Simulation summary

Task: estimate the r2SCAN+U shifted to the HSE06 gap result for Cs2SrCoF6 [Fm-3m].
Answer: refractive index at long wavelengths 1.54, electronic permittivity 2.37, refractive index at 589 nm 1.55, Abbe number 83, onset of direct absorption at 1 per μm 7.69 eV and theoretical onset above band gap 2.57 eV

Q: What does r2SCAN shifted to the HSE06 gap give for La3Si2O8F [C2/c]?
A: The refractive index at long wavelengths is 1.78, the electronic permittivity is 3.17, the refractive index at 589 nm is 1.80, the birefringence at long wavelengths is 0.030, the birefringence at 589 nm is 0.032 and the Abbe number is 58.

Q: What does r2SCAN shifted to the HSE06 gap give for SrHgF6 [R-3m]?
A: The refractive index at long wavelengths is 2.36, the electronic permittivity is 5.57, the refractive index at 589 nm is 3.49, the birefringence at long wavelengths is 0.617, the birefringence at 589 nm is 1.294 and the onset of direct absorption at 1 per μm is 2.35 eV.

Q: What does r2SCAN+rVV10 shifted to the HSE06 gap give for InSn3Cl7 [C2/m]?
A: The refractive index at long wavelengths is 2.27, the electronic permittivity is 5.13, the refractive index at 589 nm is 2.40, the birefringence at long wavelengths is 0.118, the birefringence at 589 nm is 0.162 and the Abbe number is 12.

Q: What does r2SCAN shifted to the HSE06 gap give for NaNd2IrO6 [P21/c]?
A: The refractive index at long wavelengths is 2.38, the electronic permittivity is 5.68, the refractive index at 589 nm is 2.41, the birefringence at long wavelengths is 0.205, the birefringence at 589 nm is 0.656 and the onset of direct absorption at 1 per μm is 1.64 eV.

Task: estimate the r2SCAN shifted to the HSE06 gap result for BaNd2ZnS5 [I4/mcm].
Answer: refractive index at long wavelengths 2.49, electronic permittivity 6.22, refractive index at 589 nm 2.64, birefringence at long wavelengths 0.027, birefringence at 589 nm 0.041 and onset of direct absorption at 1 per μm 3.12 eV

Task: estimate the r2SCAN+rVV10 shifted to the HSE06 gap result for SiTe [C2].
Answer: refractive index at long wavelengths 3.24, electronic permittivity 10.5, refractive index at 589 nm 2.81, birefringence at long wavelengths 0.269, birefringence at 589 nm 1.808 and onset of direct absorption at 1 per μm 1.21 eV

Q: What does r2SCAN shifted to the HSE06 gap with spin–orbit coupling give for Cs2RbTlF4 [P2/m]?
A: The refractive index at long wavelengths is 1.63, the electronic permittivity is 2.65, the refractive index at 589 nm is 1.65, the birefringence at long wavelengths is 0.005, the birefringence at 589 nm is 0.007 and the Abbe number is 37.

Q: What does r2SCAN shifted to the HSE06 gap give for Ba2MgO2Cl2 [I4/mmm]?
A: The refractive index at long wavelengths is 1.83, the electronic permittivity is 3.36, the refractive index at 589 nm is 1.86, the birefringence at long wavelengths is 0.041, the birefringence at 589 nm is 0.046 and the Abbe number is 45.

Q: What does r2SCAN shifted to the HSE06 gap give for Ba2SrCu2HgO6 [P4/mmm]?
A: The refractive index at long wavelengths is 2.30, the electronic permittivity is 5.28, the refractive index at 589 nm is 2.67, the birefringence at long wavelengths is 0.252, the birefringence at 589 nm is 0.656 and the onset of direct absorption at 1 per μm is 2.60 eV.

Task: estimate the r2SCAN+U shifted to the HSE06 gap result for Sr2ZrVO6 [P-1].
Answer: refractive index at long wavelengths 2.12, electronic permittivity 4.49, refractive index at 589 nm 2.20, birefringence at long wavelengths 0.036, birefringence at 589 nm 0.062 and onset of direct absorption at 1 per μm 2.80 eV

Q: What does r2SCAN shifted to the HSE06 gap give for YBS3 [P21/c]?
A: The refractive index at long wavelengths is 2.47, the electronic permittivity is 6.09, the refractive index at 589 nm is 2.61, the birefringence at long wavelengths is 0.105, the birefringence at 589 nm is 0.128 and the Abbe number is 13.